Task: estimate the DFT-HSE06 result for BeGeN2 in Pmc2_1.
Answer: volume of the conventional unit cell (8 atoms) 72.96 Å³

Task: estimate the r2SCAN+rVV10 result for Zr2PI2 in R-3m.
Answer: unit-cell volume (hexagonal axes) 401.1 Å³, number of atoms in the cell 15 and volume per atom 26.74 Å³

Task: estimate the DFT-r2SCAN result for La2IrPd3Sb4 in P-4m2.
Answer: volume of the unit cell 227.4 Å³ and number of atoms in the cell 10

Task: estimate the PET-OMAD-S (machine-learned potential) result for AgHgSbS3 in Cc.
Answer: unit-cell volume (Z = 4) 538.9 Å³ and volume per atom 22.45 Å³

Task: estimate the DFT-HSE06 result for HfNbMo2C4 in Pmm2.
Answer: unit cell volume (Z = 1) 86.79 Å³

Q: What does DFT-r2SCAN give for AuGeTe in Pca2_1?
A: The unit cell volume (12 atoms) is 282.7 Å³.

Task: estimate the DFT-r2SCAN result for Pr4Sc3Rh5O18 in P2_1/c.
Answer: unit cell volume (Z = 2) 709.2 Å³

Q: What does PET-OMat-S (machine-learned potential) give for D03 Mn3Ga (remark: not the ground state)?
A: The unit-cell volume is 192.8 Å³ and the number of atoms in the cell is 16.

Task: estimate the DFT-r2SCAN result for CdZn4S4Te in R3m.
Answer: cell volume V (hexagonal axes) 672.3 Å³ and number of formula units Z 3

Q: What does rVV10 give for C4H12CdI2N4Se4 in Fdd2?
A: The unit-cell volume is 3503 Å³ and the number of formula units Z is 8.

Q: What does DFT-PBE give for TaAl in R-3m?
A: The unit cell volume (hexagonal axes) is 104.1 Å³ and the number of formula units Z is 3.

Q: What does DFT-r2SCAN give for YMnAl in P4/nmm?
A: The cell volume V (6 atoms) is 130.5 Å³ and the volume per atom is 21.75 Å³.

Q: What does DFT-PBE give for Nb2CN in Imma?
A: The unit cell volume is 353.7 Å³ and the number of formula units Z is 8.

Q: What does DFT-r2SCAN give for Sr3Ti2RuO9 in P-3m1?
A: The cell volume V (Z = 1) is 179.7 Å³.

Q: What does DFT-r2SCAN give for Au5Ga2SnPb in Cm?
A: The unit cell volume (18 atoms) is 373.6 Å³.

Q: What does MACE-MPA-0 (machine-learned potential) give for CaMnOS in Pmmm?
A: The cell volume (4 atoms) is 74.98 Å³ and the volume per atom is 18.75 Å³.

Task: estimate the DFT-r2SCAN result for BaSrAmSbO6 in P-1.
Answer: conventional cell volume (Z = 2) 304.4 Å³ and volume per atom 15.22 Å³

Task: estimate the DFT-r2SCAN result for NiAs-type MgTe in P6_3/mmc.
Answer: unit cell volume (Z = 2) 105.0 Å³ and volume per atom 26.25 Å³

Q: What does DFT-r2SCAN give for ordered Mg0.5Cd0.5Se in P4/mmm?
A: The unit cell volume is 87.66 Å³ and the number of atoms in the cell is 4.

Task: estimate the DFT-r2SCAN result for Pd3Co in P6_3/mmc.
Answer: volume of the conventional unit cell 113.7 Å³ and number of atoms in the cell 8

Q: What does DFT-HSE06 give for Sc2Co in I4/mcm?
A: The unit cell volume is 222.1 Å³ and the number of formula units Z is 4.

Q: What does DFT-r2SCAN give for SrCaNI in P-3m1?
A: The unit-cell volume (Z = 2) is 198.6 Å³.

Q: What does DFT-r2SCAN give for LiInSe2 in I4/mcm?
A: The volume of the conventional unit cell (16 atoms) is 383.4 Å³ and the volume per atom is 23.96 Å³.

Task: estimate the DFT-PBEsol result for NaSnAs in P3m1.
Answer: unit cell volume (Z = 1) 81.40 Å³